Q: What does DFT-r2SCAN give for Mn5Cr in Cmmm?
A: The cell volume is 127.4 Å³, the number of atoms in the cell is 12 and the volume per atom is 10.61 Å³.

Q: What does SevenNet-0 (machine-learned potential) give for Ba2ZnB6O12 in R-3?
A: The cell volume (hexagonal axes, 63 atoms) is 759.1 Å³.

Task: estimate the WC result for Al4P3Sb in Cm.
Answer: cell volume 363.5 Å³ and number of formula units Z 2

Q: What does DFT-r2SCAN give for ReAl in Pm-3m?
A: The cell volume (2 atoms) is 28.10 Å³ and the volume per atom is 14.05 Å³.

Q: What does revPBE give for monoclinic hafnium(IV) oxide?
A: The cell volume is 144.4 Å³ and the number of formula units Z is 4.

Q: What does DFT-r2SCAN give for Mn2RuPd in Fm-3m?
A: The cell volume is 226.6 Å³ and the number of formula units Z is 4.

Q: What does MS-PBEl give for CaCu2Si2N in I4/mmm?
A: The cell volume is 179.0 Å³ and the number of atoms in the cell is 12.

Q: What does DFT-PBEsol give for TlAuP2 in R3m?
A: The cell volume (hexagonal axes) is 283.2 Å³ and the number of formula units Z is 3.

Task: estimate the DFT-PBEsol result for LuInN2 in P4/mmm.
Answer: cell volume 52.20 Å³ and number of formula units Z 1

Q: What does MACE-MPA-0 (machine-learned potential) give for CoNiCu in C2?
A: The cell volume (12 atoms) is 135.2 Å³.

Q: What does DFT-r2SCAN give for Na2CdGeO4 in Pmn21?
A: The cell volume is 230.9 Å³ and the number of formula units Z is 2.

Q: What does DFT-r2SCAN give for SrZn2Ge2O7 in Cmcm?
A: The cell volume (Z = 4) is 690.7 Å³ and the volume per atom is 14.39 Å³.

Q: What does rigid-ion Morse (force field) give for alpha-PbO2-type germanium(IV) oxide?
A: The cell volume is 112.2 Å³ and the number of formula units Z is 4.

Task: estimate the PET-OMat-S (machine-learned potential) result for Ag2ZnGeS4 in I-4.
Answer: cell volume 352.9 Å³ and number of atoms in the cell 16

Task: estimate the DFT-r2SCAN result for Ir3Ga in P63/mmc.
Answer: cell volume 113.8 Å³ and number of atoms in the cell 8

Q: What does DFT-PBEsol give for Sr2Zn3GaSn4 in P-4m2?
A: The cell volume (Z = 1) is 242.4 Å³.

Task: estimate the BEEF-vdW result for PbSi4C in P3m1.
Answer: cell volume 230.5 Å³ and number of atoms in the cell 12

Task: estimate the DFT-r2SCAN result for Ba3RhPt2As3 in P-62m.
Answer: cell volume 232.8 Å³, number of formula units Z 1 and volume per atom 25.87 Å³

Task: estimate the DFT-PBEsol result for Sr3ZrRuO7 in I4mm.
Answer: cell volume 331.4 Å³, number of atoms in the cell 24 and volume per atom 13.81 Å³

Q: What does DFT-PBEsol give for Ni2PtTe6 in R-3?
A: The cell volume (hexagonal axes, 27 atoms) is 611.6 Å³.

Q: What does MACE-MPA-0 (machine-learned potential) give for Sr2TaO2S2 in Imm2?
A: The cell volume is 276.8 Å³ and the number of formula units Z is 2.

Task: estimate the DFT-r2SCAN result for Li2FeOSe in I4/mmm.
Answer: cell volume 504.0 Å³ and number of formula units Z 8

Q: What does r2SCAN+rVV10 give for coesite (SiO2) in C2/c?
A: The cell volume is 543.4 Å³ and the number of atoms in the cell is 48.

Q: What does r2SCAN+rVV10 give for LaYBr6 in R3?
A: The cell volume (hexagonal axes) is 881.3 Å³ and the number of atoms in the cell is 24.

Q: What does HSE12s give for Ni2Al in I4/mcm?
A: The cell volume (12 atoms) is 141.7 Å³.

Q: What does GFN1-xTB (tight binding) give for SnGe2 in P-3m1?
A: The cell volume (Z = 2) is 162.1 Å³ and the volume per atom is 27.02 Å³.

Task: estimate the DFT-r2SCAN result for VWB2 in Pmc21.
Answer: cell volume 77.44 Å³ and number of atoms in the cell 8

Task: estimate the DFT-r2SCAN result for thorianite (thorium(IV) oxide).
Answer: cell volume (Z = 4) 175.8 Å³

Task: estimate the DFT-PBEsol result for CuInW2O8 in P2.
Answer: cell volume (Z = 1) 137.9 Å³

Q: What does r2SCAN+rVV10 give for Y2AuAg3 in P4mm?
A: The cell volume is 124.7 Å³, the number of atoms in the cell is 6 and the volume per atom is 20.79 Å³.

Task: estimate the r2SCAN+rVV10 result for Y4BiAs2Te in P2/m.
Answer: cell volume 216.7 Å³, number of formula units Z 1 and volume per atom 27.09 Å³

Q: What does SOGGA11 give for Sr2NdRuO6 in Fm-3m (remark: doubtful)?
A: The cell volume is 568.5 Å³, the number of atoms in the cell is 40 and the volume per atom is 14.21 Å³.